r²SCAN+rVV10 predicts that CePuPBr₂ (No. 156) has a dNN(Pu–P) of 2.85 Å, a dNN(Ce–P) of 2.89 Å, a dNN(Pu–Br) of 3.00 Å and a dNN(Ce–Br) of 3.02 Å.